* 1T-PdTe2, at 2 gigapascals: PBEsol volume change -2.733 %
* hcp Ti, at 10 gigapascals: PBEsol volume change -7.109 %